compound; symmetry; case; theory; remark; result
(0001) GeSi7C8 surface; P6_3mc; -; r²SCAN; may be polar; surface formation energy 3.85 J m-2
Cu3WSbTe3; R3m; -; HSE; -; theoretical lowest direct bandgap 1.44 eV
Tb5DyN6; C2/m; -; r²SCAN; -; volume 14.9 Å^3/atom
Y2WMnSi2C; Cm; -; r²SCAN; -; "shear modulus of elasticity 73.8 GPa; modulus of elasticity in tension 184 GPa; Poisson ratio 0.25; volumetric mass density 6.79 g/cm3; bulk modulus of elasticity 120 GPa; AU 0.73"
HgRhF6; R-3; -; r²SCAN; -; "density-of-states mass of conduction electrons 12 m₀; NC (300 K) 1e+21 cm^-3; gap to the next-higher conduction band in the same spin channel 1.59 eV; hole eff. mass 11 m₀; hole density-of-states effective mass 16 m₀; valence-band effective DOS at 300 K 1.7e+21 cm^-3"
Na2Li2BaP2; R-3m; -; PET-MAD-S 1.6 (machine-learned potential); -; incompressibility 35 GPa
Ti3W(PO4)6; R3; C_O, site 9b at 0.18 0.72 0.83; r2SCAN with HSE06 band edges; further charges may be stable; "(+3/+4) thermodynamic transition level above the valence band edge 1.27 eV; (+3/+4) thermodynamic transition level below the conduction band edge 2.66 eV; (+2/+3) thermodynamic transition level above the valence band edge 1.56 eV; (+2/+3) thermodynamic transition level below the conduction band edge 2.37 eV; (+1/+2) thermodynamic transition level above the valence band edge 2.33 eV; (+1/+2) thermodynamic transition level below the conduction band edge 1.60 eV"
ScMnB4; P6/mmm; -; r²SCAN; -; "saturation magnetic polarisation Js 0.56 T; spin polarization at the Fermi level 24 %"